compound	symmetry	method	remark	result
high-temperature trivanadium pentoxide	-	r²SCAN	-	cell volume (32 atoms) 323.2 Å³; volume per atom 10.10 Å³
WO3	Pnma	HSE	-	cell volume (Z = 4) 232.5 Å³
V2C	Pnnm	r²SCAN	-	cell volume (6 atoms) 64.56 Å³; volume per atom 10.76 Å³
PtOS	Cmmm	GGA-PBEsol	-	cell volume (Z = 4) 171.7 Å³
Zn3MnS4	#156	HSE	-	cell volume (8 atoms) 164.5 Å³
plutonyl sulfate (PuO2(SO4))	#12	r2SCAN+rVV10	-	cell volume (Z = 4) 470.7 Å³
MnHfN2	#141	r2SCAN+rVV10	-	cell volume 178.6 Å³; number of formula units Z 4
SrHo2Te4	#62	r2SCAN+rVV10	-	cell volume 940.2 Å³; number of atoms in the cell 28
Y2SnTe4	C2/m	r2SCAN+rVV10	-	cell volume 491.0 Å³; number of formula units Z 2
InSbS3Se	#1	PET-OMAD-S (machine-learned potential)	-	cell volume (Z = 1) 167.6 Å³
Fe5Co3B8	Cm	r²SCAN	doubtful	cell volume (Z = 2) 251.7 Å³
MnAuZn	I4mm	r²SCAN	-	cell volume 94.20 Å³; number of formula units Z 2
Zn6Te5Se	#8	Stillinger-Weber (force field)	-	cell volume 656.6 Å³; number of formula units Z 2
Al5AsSb4	Cm	PET-OMAD-S (machine-learned potential)	-	cell volume 555.3 Å³; number of atoms in the cell 20
magnesium indium selenide (MgIn2Se4)	#121	r²SCAN	-	cell volume 402.2 Å³; number of formula units Z 2
pyrite-type osmium disulfide	-	PBE+D3	-	cell volume 177.0 Å³; number of atoms in the cell 12